DFT results

crystal; space group; system; method; remark; result
Ag4ClF3; Pmmn, #59; -; DFT (r2SCAN); -; energy separation between the two highest valence bands 0.00 eV
Ni2Bi3; R-3c, #167; -; DFT (r2SCAN); -; "shear modulus 34.8 GPa; Young's modulus 91.6 GPa; Poisson ratio 0.32; volumetric mass density 11.2 g/cm3; bulk modulus 83.1 GPa; universal anisotropy 0.14"
MgNiF4; I41md; at 600 K; r2SCAN+U; -; "median MFP of heat-carrying phonons 11 nm; median velocity of the phonons responsible for heat conduction 3.3 km/s; median τ of heat-carrying phonons 3.0 ps"
InAl3As2Sb2; Pm; -; hybrid DFT (HSE06); -; CBM effective mass 0.17 m_0
Mg3Ni2PtIn3; P-62m, #189; -; DFT (r2SCAN); -; "imaginary dielectric function ε2 (interband only) at 3 eV 19; imaginary dielectric function ε2 (interband only) at 5 eV 5.2"
Cr2Ni9Al; P4/mmm, #123; -; DFT (r2SCAN); -; "reflectance at a wavelength of 450 nm 64 %; reflectance at a wavelength of 550 nm 68 %; reflectance at a wavelength of 633 nm 69 %; reflectance at a wavelength of 650 nm 69 %"
Zr3Ni4Ge4; Immm; -; DFT (r2SCAN); -; "Drude plasma frequency 1.8 eV; Fermi velocity vF (rms) 0.25 ×10⁶ m/s; D(EF) including both spins 0.30 per eV per atom; electron-phonon coupling parameter λep 0.21; transport electron-phonon coupling constant 0.16; λtr-weighted median phonon energy 19 meV"
pyrochlore indium germanate; -; +1.5% (111) biaxial strain; DFT (r2SCAN); doubtful; directionally averaged hole effective mass (harmonic mean) 1.908 m_0